CsMnRhAs2 in I-4m2; r2SCAN; E_hull 84 meV atom⁻¹; cohesion energy 3.61 eV/atom; density of states at the Fermi level 0.36 per eV per atom; unenhanced Sommerfeld coefficient γ 4.20 mJ/(mol K²); volumetric mass density 6.06 g/cc
Ca5Ge5Si2 in C2/m; r2SCAN; E_hull 113 meV atom⁻¹; cohesion energy 3.78 eV/atom; density of states at the Fermi level 0.39 per eV per atom; unenhanced Sommerfeld coefficient γ 11.2 mJ/(mol K²); volumetric mass density 3.69 g/cc
SrMg3Pd in Pm-3m; r2SCAN; E_hull 73 meV atom⁻¹; cohesion energy 2.50 eV/atom; density of states at the Fermi level 0.61 per eV per atom; unenhanced Sommerfeld coefficient γ 7.20 mJ/(mol K²); volumetric mass density 3.33 g/cc
Ti6Ge2Si in P-62m; r2SCAN; E_hull 0.0 meV atom⁻¹; cohesion energy 5.21 eV/atom; density of states at the Fermi level 0.47 per eV per atom; unenhanced Sommerfeld coefficient γ 9.99 mJ/(mol K²); volumetric mass density 5.29 g/cc